| Compound | Symmetry | Theory | Result |
|---|---|---|---|
| Mg2CdZn3Se6 | P3m1 | CHGNet 0.3.0+D3(BJ) (machine-learned potential) | conventional cell volume (12 atoms) 295.9 Å³ |
| SbAl3P4 | P3m1 | GFN1-xTB (tight binding) | conventional cell volume (8 atoms) 179.9 Å³ |
| rock-salt lead sulphide | - | rev-vdW-DF2 | conventional cell volume 212.0 Å³; number of atoms in the cell 8 |
| C13H15F3N2OS | P21 | r2SCAN+rVV10 | conventional cell volume (Z = 2) 711.2 Å³; volume per atom 10.16 Å³ |